{"formula": "Ni7O8", "sg": "P-3m1", "xc": "r2SCAN+U", "remark": "the magnetic order is undecided", "magnetic moment [μB per formula unit]": 2.67}
{"formula": "Ag5Mg2Pt13", "sg": "R-3m", "xc": "r2SCAN", "magnetic moment [μB per formula unit]": 0.00}
{"formula": "Co3P2O8", "sg": "Cmce", "xc": "r2SCAN", "remark": "other calculations of this phase find no net moment", "magnetic moment [μB per formula unit]": 9.00}
{"formula": "rocksalt CZr", "xc": "PBE", "magnetic moment [μB per formula unit]": 0.00}
{"formula": "Sr3Fe2SnO9", "sg": "P-3m1", "xc": "r2SCAN+U", "magnetic moment [μB per formula unit]": 8.00}
{"formula": "BiMg14Mn", "sg": "Amm2", "xc": "r2SCAN", "magnetic moment [μB per formula unit]": 0.00}
{"formula": "ScTiS", "sg": "P4/nmm", "xc": "WC", "magnetic moment [μB per formula unit]": 0.49}
{"formula": "Cl6MgO4Tb4", "sg": "P-3m1", "xc": "r2SCAN", "remark": "4f moments left out", "magnetic moment [μB per formula unit]": 0.00}